DFT results

According to PET-OMat-S (machine-learned potential), HfTiNbSn (P4mm) has a unit-cell volume (4 atoms) of 78.96 Å³ and a volume per atom of 19.74 Å³.
At the PBE+D4 level, CsRb3H4 (Pm-3m) shows a unit cell volume (8 atoms) of 224.2 Å³ and a volume per atom of 28.02 Å³.
According to PET-MAD-S 1.6+D3(BJ) (machine-learned potential), β-GaAlO3 has a unit cell volume (20 atoms) of 195.3 Å³.
At the r2SCAN level, Cu5Mo (P2/m) shows a unit cell volume of 73.84 Å³, a number of formula units Z of 1 and a volume per atom of 12.31 Å³.
According to PBE+D3(BJ), Zn2Li (P6/mmm) has a unit cell volume (3 atoms) of 42.48 Å³.
At the PET-OMat-S (machine-learned potential) level, WB (P21/m) shows a unit-cell volume (4 atoms) of 42.02 Å³.
At the PET-OMAD-S (machine-learned potential) level, BaGe6 (Cmcm) shows a unit cell volume (28 atoms) of 658.5 Å³.
At the LDA level, B1 InN shows a unit cell volume of 97.37 Å³ and a number of atoms in the cell of 8.
According to r2SCAN, PtNiTi4 (P4/mmm) has a unit cell volume of 91.18 Å³, a number of atoms in the cell of 6 and a volume per atom of 15.20 Å³.
At the PBEsol level, OsMn (P4/mmm) shows a cell volume (Z = 1) of 25.18 Å³.
At the r2SCAN level, RbHgBiBr3Cl3 (P1) shows a unit cell volume (9 atoms) of 332.3 Å³.
According to r²SCAN+U, ZrNi2O5 (P-1) has a unit cell volume of 190.6 Å³, a number of atoms in the cell of 16 and a volume per atom of 11.91 Å³.